body-centered cubic Ni
functional: EAM (force field)
volume of the unit cell (2 atoms): 22.10 Å³

Ga3Al2N3As2 in R3m, no. 160
functional: r2SCAN+rVV10+SOC
volume of the unit cell (hexagonal axes): 451.3 Å³
number of formula units Z: 3

BaSrZr2O6 in R3m, no. 160
functional: r2SCAN meta-GGA
volume of the unit cell (hexagonal axes): 437.6 Å³
number of formula units Z: 3

HfRhCoAl in P4mm
functional: r2SCAN meta-GGA
volume of the unit cell (4 atoms): 57.71 Å³

Al3PAsSb in Imm2, no. 44
functional: r2SCAN meta-GGA
volume of the unit cell (Z = 2): 288.8 Å³
volume per atom: 24.06 Å³

YPd3As2 in C2/m, no. 12
functional: r2SCAN meta-GGA
volume of the unit cell: 639.0 Å³
number of formula units Z: 6

AgCuSb2S4 in Pmn2_1, no. 31
functional: r2SCAN+rVV10
volume of the unit cell: 349.9 Å³
number of formula units Z: 2

CuInSn in Cm, no. 8
functional: SevenNet-l3i5 (machine-learned potential)
remark: doubtful
volume of the unit cell (Z = 2): 134.4 Å³

Sr3Cu2Sc2O5S2 in I4/mmm, no. 139
functional: r2SCAN0
volume of the unit cell: 426.7 Å³
number of atoms in the cell: 28

ordered W0.5Mo0.5Te2 in P-6m2, no. 187
functional: rev-vdW-DF2
volume of the unit cell: 152.5 Å³
number of atoms in the cell: 6
volume per atom: 25.41 Å³

Ba2MgWO6 in I4/mmm
functional: r2SCAN meta-GGA
volume of the unit cell: 267.1 Å³
number of formula units Z: 2
volume per atom: 13.36 Å³

AgCuMn2O4 in P-6m2, no. 187
functional: HSE03
remark: not the ground state
volume of the unit cell (8 atoms): 96.82 Å³

PdAu5In2 in Pmm2, no. 25
functional: MACE-MPA-0 (machine-learned potential)
volume of the unit cell: 148.3 Å³
number of atoms in the cell: 8

SrSiAs2 in I-42d, no. 122
functional: PET-OMAD-S (machine-learned potential)
volume of the unit cell: 397.4 Å³
number of atoms in the cell: 16
volume per atom: 24.84 Å³

Y4SnPTe2 in P2/m, no. 10
functional: DFT (PBEsol)
volume of the unit cell (Z = 1): 215.0 Å³

Li5InO4 in C2/m, no. 12
functional: r2SCAN+rVV10
volume of the unit cell: 180.2 Å³
number of atoms in the cell: 20
volume per atom: 9.010 Å³

HfPbSi2O8 in P3, no. 143
functional: MACE-MPA-0 (machine-learned potential)
volume of the unit cell (Z = 1): 254.2 Å³

BiNiO2F in Cc, no. 9
functional: r2SCAN+rVV10
volume of the unit cell: 250.4 Å³
number of atoms in the cell: 20

La3S4 in I-43d, no. 220
functional: r2SCAN+rVV10
volume of the unit cell (28 atoms): 662.8 Å³

monoclinic GaAlO3 in C2/m
functional: r2SCAN meta-GGA
volume of the unit cell: 196.8 Å³
number of atoms in the cell: 20
volume per atom: 9.840 Å³

Hf2TiNbC4 in P2/m, no. 10
functional: r2SCAN meta-GGA
volume of the unit cell (8 atoms): 92.64 Å³

W4Mo3 in C2/m, no. 12
functional: DFT (PBEsol)
volume of the unit cell (Z = 2): 218.0 Å³

MoCu in P4/nmm, no. 129
functional: EAM (force field)
remark: doubtful: it relaxed to a cell whose proportions differ from the given one's by over 8%
volume of the unit cell: 58.13 Å³
number of formula units Z: 2

hexagonal Gd2O3
functional: rigid-ion Morse (force field)
volume of the unit cell: 74.34 Å³
number of atoms in the cell: 5